DFT results

Calculations on tetragonal Nb₂Co₂InSb (I-42d, #122) with DFT-HSE06 yield an electronic permittivity of 21.1, a refractive index of 4.60, a birefringence of 0.017, a reflectance below the gap of 0.413 and an electronic polarisability of 21.6 Å³ per formula unit. With r²SCAN with spin–orbit coupling, we obtain for orthorhombic ZrNiSi (Pnma, #62) (remark: The undoped crystal's own electrons and holes change the coefficient by 10 μV/K or more up to 10²¹ per cm³ at 300 K, up to 10²¹ at 600 K and up to 10²¹ at 900 K, and the second set's often at heavier doping and lower temperature too. Those values, of which some even have their sign reversed, hang on the overlap, and on giving electrons and holes the same relaxation time. HSE06 gives these bands no gap) a undoped conductivity over relaxation time (c, 300 K) of 28 ×10¹⁸ per Ω m s, a undoped conductivity over relaxation time (c, 600 K) of 35 ×10¹⁸ per Ω m s and a undoped conductivity over relaxation time (c, 900 K) of 46 ×10¹⁸ per Ω m s. With r²SCAN+rVV10, we obtain for cubic TaIr₃ (110) deposited on C-type Pr₂O₃ (110) a shortest distance across of 1.91 Å and an interface dipole of 2.36 eV. With HISS, we obtain for hexagonal Ba₃B₂Ti₃O₁₂ (P-62m, #189) a calculated band gap of 4.46 eV. With DFT-r2SCAN, we obtain for tetragonal PrIr₄B₄ (P4₂/n, #86) an electrons per atom (filled shells, Pr 5d) of 2.1, a band centre from the Fermi level (filled shells, Pr 5d) of -3.44 eV, an electrons per atom (filled shells, Ir 5d) of 7.8, a band centre from the Fermi level (filled shells, Ir 5d) of -4.02 eV, an electrons per atom (filled shells, B 2p) of 2.5 and a band centre from the Fermi level (filled shells, B 2p) of -5.29 eV. Calculations on fcc Al (100) deposited on cubic SrS (100) with r²SCAN+rVV10 yield a shortest distance across of 2.52 Å and an interface dipole of 1.56 eV. Calculations on Sc4PdGa12 (Im-3m) with DFT-r2SCAN yield a permittivity at 633 nm (ε1) of -4.0 and a permittivity at 633 nm (ε2) of 26. Calculations on Ba2Au3Zn2 (Cmcm) with DFT-r2SCAN yield a volume of 25.6 Å³/atom. With DFT-r2SCAN, we obtain for cubic MgTiRhAl (F-43m, #216) (remark: signs depend on the cell's orientation) a piezoelectric strain coefficient (d14) of -2.6 pC/N. Calculations on monoclinic Ca₅Mg₄N₆ (C2/m, #12) with DFT-r2SCAN yield a density of 2.95 g/cm³, an energy above competing phases of 60 meV/atom and a cohesive energy of 3.98 eV/atom. Calculations on MgZrAu (P63/mmc) with DFT-r2SCAN yield a resistivity times mean free path along worst axis of 20.5 ×10⁻¹⁶ Ω m². With r²SCAN+rVV10, we obtain for triclinic ReHCl₆ (P-1, #2) a field gradient Vzz (Re) of 1.77 ×10²¹ V/m², a field gradient's asymmetry (Re) of 0.63, a quadrupole coupling size (Re) of 82.9 MHz, a highest NQR line (Re) of 23.3 MHz, a field gradient Vzz (H) of 0.52 ×10²¹ V/m² and a field gradient's asymmetry (H) of 0.38. Calculations on orthorhombic Mo₃MnB₃ (Cmcm, #63) with DFT-r2SCAN yield a magnetisation of 0.32 T and a spin polarisation at Fermi level of -6 %. With DFT-r2SCAN, we obtain for half-Heusler MgCuSb a highest mode slope of 6.0 cm-1/GPa, a highest mode Gruneisen parameter of 2.09, a least Gruneisen parameter of modes from 50 cm-1 of 2.09 and a bulk modulus of 75 GPa. With r²SCAN+rVV10, we obtain for orthorhombic ZnBeTe₂ (Pmn2₁, #31) an electron mass (along b) of 0.25 m_e, an electron mass (along a) of 0.56 m_e and an electron mass (along c) of 2.5 m_e. With DFT-r2SCAN, we obtain for orthorhombic PdPt₅Zn₂ (Pbam, #55) a plasma frequency of 5.28 eV, a rms Fermi velocity of 3.91 ×10⁵ m/s, a resistivity times mean free path of 7.86 ×10⁻¹⁶ Ω m², a lowest plasma frequency of 5.02 eV, a highest plasma frequency of 5.46 eV and a resistivity times mean free path along best axis of 7.51 ×10⁻¹⁶ Ω m². With DFT-r2SCAN, we obtain for La2Ir4ZnGe3 (P-4m2) a field gradient Vzz (La) of -3.64 ×10²¹ V/m², a field gradient's asymmetry (La) of 0.63, a quadrupole coupling size (La) of 18.1 MHz, a highest NQR line (La) of 3.72 MHz, a field gradient Vzz (Zn) of 1.16 ×10²¹ V/m² and a field gradient's asymmetry (Zn) of 0.00. Calculations on triclinic MgVF₆ (P-1, #2) with r²SCAN+U shifted to the HSE06 gap yield a refractive index at long wavelengths of 1.54, an electronic permittivity of 2.37, a refractive index at 589 nm of 1.56, a birefringence at long wavelengths of 0.023, a birefringence at 589 nm of 0.024 and a Abbe number of 35. Calculations on orthorhombic Ba₂BiSe₄ (Pbam, #55) with r²SCAN+rVV10 yield a reflectance (450 nm) of 29 %, a reflectance (550 nm) of 21 %, a reflectance (633 nm) of 19 % and a reflectance (650 nm) of 18 %. Calculations on orthorhombic CaNi₂O₄ (Pbcm, #57) with r²SCAN+U yield a nearest neighbours (Ni–O) of 1.87 Å and a nearest neighbours (Ca–O) of 2.23 Å. Calculations on orthorhombic Cd₅Zn₁₉O₂₄ (Pmm2, #25) with DFT-HSE06 yield a net moment of 0.00 μB/atom. With r²SCAN+U, we obtain for rhombohedral CsPb₂PuO₆ (R3, #146) an energy above hull of 157 meV/atom and a density of 7.35 g/cm³. As measured, the interface of Ge with GaP has a conduction band offset of 0.77 eV (GaP's edge is the higher, (110) face, amorphous Ge on GaP(110), photoemission). Calculations on F-43m GaP(110) on Fd-3m Ge(110) with r²SCAN+rVV10 with dielectric-dependent hybrid r²SCAN band edges (remark: this method missed its lab check) yield a conduction offset (film less substrate) of 0.56 eV. Calculations on tetragonal Mn₈FeGe₇N₁₆ (P-4, #81) with DFT-r2SCAN yield a bulk modulus of 165 GPa.